Calculated properties

With r²SCAN, we obtain for AuBi2In6 (P2/m) a unit cell volume of 263.4 Å³, a number of atoms in the cell of 9 and a volume per atom of 29.27 Å³. With HSE, we obtain for Bi2SnZn (I-42d) a unit cell volume (Z = 4) of 557.0 Å³ and a volume per atom of 34.81 Å³. With PET-OMAD-S (machine-learned potential), we obtain for Ba5Ga5Sn (P-6m2) a volume of the unit cell of 328.4 Å³, a number of formula units Z of 1 and a volume per atom of 29.86 Å³. Calculations on Cu2Eu2In (Immm) with r²SCAN yield a conventional cell volume (Z = 2) of 233.9 Å³ and a volume per atom of 23.39 Å³. With r²SCAN, we obtain for IO4Tl (F-43m) a unit-cell volume (Z = 4) of 553.2 Å³ and a volume per atom of 23.05 Å³. Calculations on HfO5W (Cm) with GGA-PBEsol yield a unit cell volume (Z = 2) of 197.7 Å³. With GGA-PBE, we obtain for Zr2CSn MAX phase (P63/mmc) a unit-cell volume of 145.3 Å³ and a number of formula units Z of 2. With GGA-PBEsol, we obtain for yttrium niobate (YNbO4) (P-1) a unit cell volume (Z = 4) of 292.3 Å³. With r²SCAN+rVV10, we obtain for As3GaNi3 (Pmn21) a unit cell volume of 406.0 Å³ and a number of formula units Z of 4. Calculations on Ti3Mo5 (Imm2) with BEEF-vdW yield a cell volume V of 255.0 Å³ and a number of formula units Z of 2. With r²SCAN+rVV10, we obtain for NaBaPS4 (P21/m) a unit-cell volume (Z = 2) of 368.5 Å³. Calculations on Ba2CCl2N2 (C2/m) with SevenNet-0+D3(BJ) (machine-learned potential) yield a volume of the conventional unit cell (14 atoms) of 345.9 Å³. Calculations on Na2O4PTl (I-42m) with SevenNet-l3i5+D3(BJ) (machine-learned potential) yield a cell volume of 234.8 Å³ and a number of formula units Z of 2. With GGA-PBE, we obtain for FeMnNiPt (Pmmm) a volume of the unit cell of 52.40 Å³ and a number of formula units Z of 1. Calculations on AlAs6Ga5 (P3m1) with GGA-PBE yield a conventional cell volume (Z = 1) of 287.0 Å³. Calculations on La2Si3 (Cmcm) with r²SCAN yield a volume of the conventional unit cell (Z = 4) of 465.2 Å³ and a volume per atom of 23.26 Å³. With rev-vdW-DF2, we obtain for As2CGeSe5 (P3m1) a volume of the unit cell of 185.4 Å³, a number of formula units Z of 1 and a volume per atom of 20.60 Å³. Calculations on Ga2In6O8Pt (Fm-3m) with r²SCAN yield a cell volume (68 atoms) of 1009 Å³ and a volume per atom of 14.84 Å³. Calculations on AgAu9In2 (P4/mmm) with r²SCAN yield a unit-cell volume of 217.3 Å³ and a number of atoms in the cell of 12. Calculations on InNbP2I2 (P2/m) with vdW-DF-C09 yield a volume of the conventional unit cell (Z = 1) of 158.0 Å³. With PBEsol+D3, we obtain for GaSbSe2Te (R3m) a unit cell volume (hexagonal axes, 15 atoms) of 370.3 Å³. With r²SCAN, we obtain for HfGe2 (Cmcm) a unit cell volume (Z = 4) of 212.5 Å³. Calculations on silver ferrite (AgFeO2) (I-4m2) with r²SCAN+U yield a volume of the unit cell (8 atoms) of 121.8 Å³ and a volume per atom of 15.23 Å³. With r²SCAN, we obtain for DyTl7 (Fm-3m) a cell volume V of 898.9 Å³ and a number of atoms in the cell of 32.